First-principles data

According to r2SCAN, MgNi2As (Cmcm) has a field gradient Vzz (Mg) of 0.84 ×10²¹ V/m², a field gradient's asymmetry (Mg) of 0.12, a quadrupole coupling size (Mg) of 4.03 MHz, a highest NQR line (Mg) of 1.21 MHz, a field gradient Vzz (Ni) of -1.90 ×10²¹ V/m² and a field gradient's asymmetry (Ni) of 0.65.
At the r2SCAN level, LaScZn2 (P4/mmm) shows a states at the Fermi level per eV per atom of its element (La 5d) of 1.22, a states at the Fermi level per eV per atom of its element (La 4f) of 0.13, a states at the Fermi level per eV per atom of its element (Sc 3d) of 1.06 and a states at the Fermi level per eV per atom of its element (Zn 3d) of 0.015.
According to HSE06+SOC, conduction-band electrons in ordered GeSe1.5S0.5 (Cm) has a highest power factor over relaxation time (with a coefficient of at least 100 microvolt per K, 600 K) of 8.0 ×10¹⁰ W/(m K² s) and a highest power factor over relaxation time (with a coefficient of at least 100 microvolt per K, 900 K) of 17 ×10¹⁰ W/(m K² s).
At the PBEsol level, ordered Mg0.8Hg0.2S (R3m) shows a bulk modulus of 58 GPa.
At the HSE06 level, a Sn vacancy (V_Sn) in MgSnP2 (I-42d) (remark: further charges may be stable) shows a transition level above valence band (+2/+1) of 0.58 eV, a transition level below conduction band (+2/+1) of 1.52 eV, a transition level above valence band (+1/0) of 0.62 eV and a transition level below conduction band (+1/0) of 1.47 eV.
At the r2SCAN+U level, NiSe3O9 (Cc) shows a Curie Weiss temperature of -7.5 K.
According to r2SCAN+rVV10, Sn2P2Se6 (P21/c) has a rms displacement at 298 K (Se, a) of 0.122 Å, a rms displacement at 298 K (Se, b) of 0.125 Å and a rms displacement at 298 K (Se, c) of 0.124 Å.
At the r2SCAN level, Cs3Al2F9 (P63/mmc) (remark: without LO-TO splitting) shows a highest zone-center phonon of 678 cm-1.